DFT results

When cubic GdCu4Au (F-43m, #216) is calculated with r2SCAN meta-GGA (remark: the magnetic order is undecided), the maximum magnetic moment on an individual atom is 7.06 μB, the magnetisation μ_0M is 0.95 T, the Fermi-level spin polarization magnitude is 29 % and the energy of the lowest non-ferromagnetic order relative to the ferromagnetic state is 0.0 meV per magnetic atom.

When tetragonal Fe5Sn (P4/mmm, #123) is calculated with PBEsol+DMFT, the largest lasting magnetic moment of any d shell in the paramagnetic regime is 2.180 μB and the largest instantaneous d-electron local moment is 2.549 μB.

When trigonal TiZr2S3Se3 (P3m1, #156) is calculated with evGW@r2SCAN, the theoretical bandgap is 1.1 eV.

When rhombohedral PdZnO2 (R-3m, #166) is calculated with r2SCAN meta-GGA, the theoretical bandgap is 0.0 eV.

When cubic Zr2SiN4 (Fd-3m, #227) is calculated with r2SCAN meta-GGA, the ρ is 5.36 g/cm^3, the E_compound − E_competing phases is 315 meV atom⁻¹, the cohesive energy per atom is 6.34 eV per atom and the Fermi-level density of states is 0.16 per eV per atom.

When hexagonal CaFe2Ni3 (P6/mmm, #191) is calculated with SevenNet-0 (machine-learned potential), the bulk elastic modulus is 126 GPa.

We ran r2SCAN meta-GGA on monoclinic Ag2Zn3Al2 (C2/m, #12) and found that its Re(ε) at 633 nm is -25 and its imaginary part of the dielectric function at 633 nm is 21.

When tetragonal CaCuBi2 (P4/nmm, #129) is calculated with r2SCAN+rVV10, the theoretical bandgap is 0.0 eV.

We ran HSE06 hybrid DFT on the (011) surface of ZnScInS4 (Imma) (ending in half a plane of In over Zn, from the bulk band edges) and found that its surface IP is 5.8 eV.

When C8H20Br2CoO6 (P-1) is calculated with r2SCAN+rVV10, the mean Co Bader volume is 9.9 Å3, the mean H Bader volume is 5.5 Å3, the mean C Bader volume is 7.6 Å3, the mean O Bader volume is 13.6 Å3 and the mean Br Bader volume is 36.2 Å3.

When orthorhombic ScAu5 (Cmmm, #65) is calculated with r2SCAN meta-GGA, the bare intraband plasma frequency ħω_p is 5.64 eV, the lowest of the three principal unscreened plasma energies is 4.73 eV, the lowest plasmon energy ħω_pl is 10.65 eV, the LSPR quality factor −ε′/ε″ (λ = 633 nm) is 0.44, the solar energy absorption of an opaque layer is 37 % and the luminous transmittance of a 10 nm thick film is 39 %.

We ran r2SCAN meta-GGA on orthorhombic La4Sb3O4 (Amm2, #38) and found that its elastic stiffness constant C44 is 34.6 GPa, its elastic stiffness constant C55 is 21.9 GPa and its elastic stiffness constant C66 is 47.5 GPa.

We ran GGA-PBEsol on trigonal VInAsF6 (P3, #143) (remark: without LO-TO splitting) and found that its highest phonon wavenumber at q = 0 (without LO–TO splitting) is 495 cm-1.

When hexagonal ZrBeSi (P63/mmc, #194) is calculated with r2SCAN meta-GGA, the closest Be–Si contact distance is 2.15 Å and the closest Zr–Si contact distance is 2.81 Å.

When orthorhombic Rb2Pt3Se4 (Fmmm, #69) is calculated with HSE06 hybrid DFT, the theoretical bandgap is 2.0 eV.

We ran r2SCAN+rVV10 on orthorhombic CdC2H3PO3·H2O (Pmn21, #31) and found that its a-axis hole mass m_h,a is 2.2 m0, its hole effective mass along [001] is 2.2 m0 and its b-axis hole effective mass is 24 m0.